First-principles data

At the r²SCAN+rVV10 level, Ba2PtS3 (Immm) shows a colour CIELAB (L*) of 55, a colour CIELAB (a*) of 5, a colour CIELAB (b*) of 9 and a colour CIELAB (C*) of 10. At the r²SCAN+rVV10 level, the (211) surface of zinc-blende CdSe (F-43m) shows a surface energy of 0.6 J/m2. At the r²SCAN level, BaSrCaWO6 (P-1, no. 2) shows a mean electron mass of 1.00 m_e. According to r²SCAN, DyMgNi4 intermetallic (F-43m, no. 216) has a width of the hyperbolic range of photon energy of 0.00 eV, a chroma C* of 10, a lightness L* of 81, a redness a* of 2, a yellowness b* of 10 and a least plasma energy over polarisations of 3.71 eV. According to HSE06, WZ AlAs has a theoretical least direct gap of 2.53 eV. In experiments on AlAs (zinc blende, F-43m), the smallest direct gap is 3.03 eV (300 K). At the TASK level, V2Rh3 intermetallic (Immm, no. 71) shows a theoretical band gap of 0.0 eV. At the r²SCAN+U level, MnP4O12 (P21, no. 4) shows an electron mass (along a) of 3.5 m_e and an electron mass (along b) of 33 m_e. According to r²SCAN, cubic langbeinite Rb2Cd2(SO4)3 (remark: without LO-TO splitting) has a top optical phonon of 1209 cm-1. At the r²SCAN+rVV10 level, CsNa2TeCl (Cmcm, no. 63) shows a mean Bader charge (Cs) of 0.81 e, a mean Bader charge (Na) of 0.83 e, a mean Bader charge (Te) of -1.59 e and a mean Bader charge (Cl) of -0.88 e. At the r²SCAN level, Ca3La2Sb3O14 (C2/m) shows a states at Fermi level with spin-orbit coupling of 0.29 per eV per atom. At the r²SCAN-L level, SrCdS2O8 (R-3) (on the lattice of SrMgS2O8) shows a theoretical band gap of 5.1 eV. At the r²SCAN+rVV10 with HSE06 band edges level, a La2O2Se(01-11)/Ge(100) stack, lattice match 2 shows a valence offset (film less substrate) of -2.27 eV and a conduction offset (film less substrate) of 0.315 eV.